{"compound": "intermetallic Co5Pd2", "space_group": "C2/m, #12", "method": "PBEsol", "unit cell volume (Z = 2) [Å³]": 164.6, "volume per atom [Å³]": 11.75}